DFT results

1. corundum-type Mg4Ta2O9 (P-3c1), Cl dopant on an O site (Cl_O), 12g site at (0.03, 0.35, 0.92): HSE06 0–0 transition energy for hole capture starting from charge state 0 5.00 eV, relaxation energy E_rel (hole capture, initial charge 0) 1.18 eV, average phonon energy for hole capture in charge state 0 73 meV, lower limit on the Huang–Rhys factor for hole capture by a center of charge 0 16.2, classical activation energy for non-radiative capture of a hole by the defect with charge 0 3.07 eV, vertical emission energy for radiative hole capture by the 0 state 3.81 eV
2. pre-perovskite PbTiO3 (I4/m), Ti interstitial (Ti_i): r2SCAN with HSE06 band edges (remark: further charges may be stable) 0–0 transition energy for hole capture starting from charge state +2 2.14 eV, relaxation energy E_rel (hole capture, initial charge +2) 0.45 eV, average phonon energy for hole capture in charge state +2 53 meV, lower limit on the Huang–Rhys factor for hole capture by a center of charge +2 8.5, classical activation energy for non-radiative capture of a hole by the defect with charge +2 1.58 eV, vertical emission energy for radiative hole capture by the +2 state 1.69 eV
3. beta-HfMo2O8, Hf vacancy (V_Hf): r2SCAN with HSE06 band edges 0–0 transition energy for hole capture starting from charge state -2 2.24 eV, classical activation energy for non-radiative capture of a hole by the defect with charge -2 0.25 eV, PL band width W(300 K) for hole capture by the -2 state 0.60 eV
4. beta-La2WO6 (P2_12_12_1), N dopant on an O site (N_O), 4a position with (x, y, z) = (0.0, 0.29, 0.82): r2SCAN with HSE06 band edges ZPL (e⁻ capture at q = 0) 3.33 eV, reorganization energy for electron capture by the q = 0 defect 1.12 eV, average phonon energy ⟨ħω⟩ for electron trapping at a defect of charge 0 58 meV, Huang–Rhys factor (lower bound) for electron capture in the 0 charge state 19.3, classical electron capture barrier for charge state 0 1.08 eV, emission peak energy for radiative electron capture in charge state 0 2.21 eV
5. MgTe2O5 (Pbcn), O vacancy (V_O), Wyckoff position 8d at (0.19, 0.21, 0.18): r2SCAN with HSE06 band edges (remark: further charges may be stable) ZPL (e⁻ capture at q = +2) 2.24 eV, reorganization energy for electron capture by the q = +2 defect 1.47 eV, average phonon energy ⟨ħω⟩ for electron trapping at a defect of charge +2 27 meV, Huang–Rhys factor (lower bound) for electron capture in the +2 charge state 54.7, classical electron capture barrier for charge state +2 0.10 eV, emission peak energy for radiative electron capture in charge state +2 0.76 eV
6. tetragonal scheelite LuNbO4, Nb-on-Lu antisite defect (Nb_Lu): r2SCAN with HSE06 band edges (remark: further charges may be stable) 0–0 transition energy for hole capture starting from charge state +1 3.42 eV, relaxation energy E_rel (hole capture, initial charge +1) 0.82 eV, average phonon energy for hole capture in charge state +1 78 meV, lower limit on the Huang–Rhys factor for hole capture by a center of charge +1 10.5, classical activation energy for non-radiative capture of a hole by the defect with charge +1 2.08 eV, vertical emission energy for radiative hole capture by the +1 state 2.60 eV
7. monoclinic HfO2 (P2_1/c), Au dopant on a Hf site (Au_Hf): HSE06 0–0 transition energy for hole capture starting from charge state -2 3.25 eV, relaxation energy E_rel (hole capture, initial charge -2) 1.27 eV, average phonon energy for hole capture in charge state -2 64 meV, lower limit on the Huang–Rhys factor for hole capture by a center of charge -2 20.0, classical activation energy for non-radiative capture of a hole by the defect with charge -2 0.77 eV, vertical emission energy for radiative hole capture by the -2 state 1.97 eV
8. stannite-type Cu2ZnSiS4, Fe dopant on a Zn site (Fe_Zn): r2SCAN with HSE06 band edges (remark: further charges may be stable) 0–0 transition energy for hole capture starting from charge state -1 2.04 eV, relaxation energy E_rel (hole capture, initial charge -1) 0.11 eV, vertical emission energy for radiative hole capture by the -1 state 1.92 eV, PL band width W(300 K) for hole capture by the -1 state 0.18 eV
9. BaPtCl6 (C2/c), Na dopant on a Ba site (Na_Ba): r2SCAN+rVV10 with HSE06 band edges (remark: further charges may be stable) ZPL (e⁻ capture at q = 0) 2.04 eV, reorganization energy for electron capture by the q = 0 defect 0.74 eV, average phonon energy ⟨ħω⟩ for electron trapping at a defect of charge 0 15 meV, Huang–Rhys factor (lower bound) for electron capture in the 0 charge state 48.9, classical electron capture barrier for charge state 0 0.57 eV, emission peak energy for radiative electron capture in charge state 0 1.30 eV
10. Sr2NdTaO6 (P21/c), Nd on Sr's site: r2SCAN with HSE06 band edges (remark: further charges may be stable) 0–0 transition energy for hole capture starting from charge state 0 4.91 eV, relaxation energy E_rel (hole capture, initial charge 0) 0.86 eV, average phonon energy for hole capture in charge state 0 78 meV, lower limit on the Huang–Rhys factor for hole capture by a center of charge 0 11.1, classical activation energy for non-radiative capture of a hole by the defect with charge 0 4.73 eV, vertical emission energy for radiative hole capture by the 0 state 4.05 eV
11. BaZnTe2O7 (Ama2), Te vacancy (V_Te), Wyck. 4b, frac. coords. 0.25 0.43 0.25: r2SCAN with HSE06 band edges (remark: further charges may be stable) ZPL (e⁻ capture at q = +1) 1.94 eV, reorganization energy for electron capture by the q = +1 defect 1.07 eV, average phonon energy ⟨ħω⟩ for electron trapping at a defect of charge +1 78 meV, classical electron capture barrier for charge state +1 0.17 eV, emission peak energy for radiative electron capture in charge state +1 0.87 eV, PL FWHM (300 K, electron capture, initial charge +1) 0.72 eV
12. Bi6MgO8(SO4)2 (C2), Sn dopant on a Bi site (Sn_Bi), Wyck. 4c, x/a = 0.15, y/b = 0.51, z/c = 0.65: r2SCAN with HSE06 band edges ZPL (e⁻ capture at q = 0) 2.30 eV, reorganization energy for electron capture by the q = 0 defect 1.20 eV, average phonon energy ⟨ħω⟩ for electron trapping at a defect of charge 0 52 meV, Huang–Rhys factor (lower bound) for electron capture in the 0 charge state 23.3, classical electron capture barrier for charge state 0 0.25 eV, emission peak energy for radiative electron capture in charge state 0 1.10 eV